Compound	measured	Theory	Computed minimum direct band gap [eV]	Bandgap calculated with spin–orbit coupling (SOC) [eV]
chalcopyrite copper gallium diselenide	band gap 1.68 eV (bulk), band gap 1.7 eV (chalcopyrite)	HSE06	1.35	1.28